* Hf₃S₂Se₆Ti (C2, No. 5), sheet, 2 monolayers: r2SCAN+D3(BJ) cleavage energy E_cl 0.4 J/m²
* NiSeS (R-3m), sheet, 2 layers: r2SCAN+D3(BJ) cleavage energy E_cl 0.6 J/m²
* Pt₂Se₃Te (Pm, No. 6), sheet, 3 monolayers: r2SCAN+D3(BJ) cleavage energy E_cl 0.5 J/m²
* Ga₆S₂SeTe₃ (Cm, No. 8), sheet, 1-layer: PET-OMat-S+D3(BJ) (machine-learned potential) cleavage energy E_cl 0.3 J/m²
* Bi₃S₄Sb₃Te₅ (P1, No. 1), sheet, 1-layer: rVV10 cleavage energy E_cl 0.4 J/m²
* Hf₂Pt₃S₇Se₃ (Cm, No. 8), sheet, 2 monolayers: r2SCAN+D3(BJ) cleavage energy E_cl 0.4 J/m²
* IrPS3Se (C2/m), sheet, 2 layers: r2SCAN+D3(BJ) cleavage energy E_cl 0.4 J/m²
* CdSe₃Zn₂ (P2₁/m, No. 11), sheet, 1-layer: r2SCAN+D3(BJ) cleavage energy E_cl 0.4 J/m²